Calculated properties

With HSE06 with r2SCAN's spin-orbit shift, we obtain for MoTeS on WS2 a calculated band gap E_g of the bottom layer of 2.044 eV and a calculated band gap E_g of the top layer of 1.490 eV.

With HSE06 with r2SCAN's spin-orbit shift, we obtain for a calcium hydroxide/arsenene van der Waals heterostructure a calculated band gap E_g of the bottom layer of 2.12 eV and a calculated band gap E_g of the top layer of 5.13 eV.